Sc4CSe2S [I-4m2] by BEEF-vdW -> volume of the conventional unit cell 293.5 Å³, number of formula units Z 2, volume per atom 18.34 Å³
orthorhombic zirconium diphosphide [Pnma] by r2SCAN -> volume of the conventional unit cell 202.1 Å³, number of atoms in the cell 12
monoclinic scandium arsenate [P21/c] by PBEsol -> volume of the conventional unit cell 125.5 Å³, number of atoms in the cell 12, volume per atom 10.46 Å³
monoclinic Be2 Cd2 Hg1 S6 Zn1 [Cm] by HSE06 -> volume of the conventional unit cell 496.1 Å³, number of formula units Z 2
orthorhombic Hg6 S5 Se1 [C222] by r2SCAN -> volume of the conventional unit cell (Z = 2) 638.4 Å³
rhombohedral As1 S1 Sb3 Te5 [R3m] by PBE+D3(BJ) -> volume of the conventional unit cell (hexagonal axes, Z = 3) 865.1 Å³
Pb3HfNb2O9 [Cmmm] by PBEsol -> volume of the conventional unit cell 401.8 Å³, number of atoms in the cell 30, volume per atom 13.39 Å³
rhombohedral Mg2 Pd2 Sn1 [R-3m] by r2SCAN -> volume of the conventional unit cell (hexagonal axes, Z = 3) 260.1 Å³
cubic Co3 Ni1 [Pm-3m] by PBEsol -> volume of the conventional unit cell (Z = 1) 41.64 Å³
triclinic Cu8 Nb4 O32 Si1 Sr8 Y3 [P1] by r2SCAN -> volume of the conventional unit cell (56 atoms) 693.3 Å³
Hf2InC MAX phase [P63/mmc] by MACE-MPA-0 (machine-learned potential) -> volume of the conventional unit cell 141.8 Å³, number of formula units Z 2
TaNbAsP [Pc] by PET-MAD-S 1.6 (machine-learned potential) -> volume of the conventional unit cell (8 atoms) 133.3 Å³
monoclinic Al3 As1 In1 N1 P2 [Pm] by MACE-MPA-0 (machine-learned potential) -> volume of the conventional unit cell 154.6 Å³, number of formula units Z 1, volume per atom 19.32 Å³
CaPbSn2O6 [P4/mmm] by PBE -> volume of the conventional unit cell (10 atoms) 140.3 Å³
orthorhombic Co3 La2 Sn5 [Ibam] by r2SCAN -> volume of the conventional unit cell (Z = 4) 878.8 Å³
AgNi3Al4 [P4/mmm] by r2SCAN+rVV10 -> volume of the conventional unit cell 101.4 Å³, number of formula units Z 1
Y2Zn2O5 [C2/m] by r2SCAN -> volume of the conventional unit cell (18 atoms) 253.1 Å³, volume per atom 14.06 Å³
cubic In1 Si1 [Fm-3m] by r2SCAN -> volume of the conventional unit cell (8 atoms) 175.0 Å³
delafossite CuYO2 [R-3m] by PET-OMAD-S+D3(BJ) (machine-learned potential) -> volume of the conventional unit cell (hexagonal axes, 12 atoms) 177.0 Å³
Cs6PbS4 [P63mc] by r2SCAN+rVV10 -> volume of the conventional unit cell (22 atoms) 865.7 Å³
C15 LaCo2 by r2SCAN -> volume of the conventional unit cell (24 atoms) 394.3 Å³
monoclinic Cu2 Ga7 Sr3 [C2/m] by PET-OMAD-S (machine-learned potential) -> volume of the conventional unit cell (24 atoms) 471.1 Å³, volume per atom 19.63 Å³
cubic Fe12 Mn3 Ni1 [Pm-3m] by SOGGA -> volume of the conventional unit cell 171.3 Å³, number of formula units Z 1
trigonal Mg3 S2 Se1 [P-3m1] by r2SCAN+rVV10 -> volume of the conventional unit cell 109.9 Å³, number of atoms in the cell 6